DFT results

compound  symmetry  functional  result  experiment
tetragonal silver(I) perrhenate  I4<sub>1</sub>/amd, #141  r2SCAN meta-GGA  volumetric mass density 6.26 g/cm3; energy relative to the most stable decomposition products 44 meV/atom; crystal binding energy relative to isolated atoms 5.00 eV atom⁻¹  AgReO4 (I41/a): density = 7.05 g/cm³ (298 K)
tetragonal At<sub>6</sub>K<sub>2</sub>Se  P4/mnc, #128  r2SCAN+rVV10  volumetric mass density 6.31 g/cm3; energy relative to the most stable decomposition products 58 meV/atom  -
tetragonal F<sub>8</sub>H<sub>2</sub>Mn<sub>5</sub>  P4<sub>2</sub>/mnm, #136  r2SCAN+U  volumetric mass density 3.74 g/cm3; energy relative to the most stable decomposition products 29 meV/atom  -
tetragonal InPPd<sub>5</sub>  P4/mmm, #123  r2SCAN meta-GGA  volumetric mass density 10.37 g/cm3; energy relative to the most stable decomposition products -65 meV/atom; crystal binding energy relative to isolated atoms 4.36 eV atom⁻¹; electronic DOS g(E<sub>F</sub>) 0.15 per eV per atom  -
tetragonal Ba<sub>2</sub>HO<sub>3</sub>Sc  I4mm, #107  r2SCAN+rVV10  volumetric mass density 5.29 g/cm3; energy relative to the most stable decomposition products 11 meV/atom; crystal binding energy relative to isolated atoms 5.65 eV atom⁻¹  -
hexagonal CuLaSi  P6<sub>3</sub>/mmc, #194  r2SCAN+rVV10  volumetric mass density 6.00 g/cm3; energy relative to the most stable decomposition products -39 meV/atom; crystal binding energy relative to isolated atoms 5.06 eV atom⁻¹; electronic DOS g(E<sub>F</sub>) 0.30 per eV per atom  -
tavorite iron(III) sulfate fluoride  C2/c, #15  r2SCAN+U  volumetric mass density 3.42 g/cm3  -
zinc-blende TiC  F-43m  DFT (PBEsol)  volumetric mass density 3.867 g/cm3; mean nearest-neighbor separation 2.029 Å; cell parameter a 4.685 Å; mean bond length between the Ti site and its 4 nearest neighbours 2.029 Å  TiC (cubic, Fm-3m): density = 4.94 g/cm³ (single crystal, 298 K)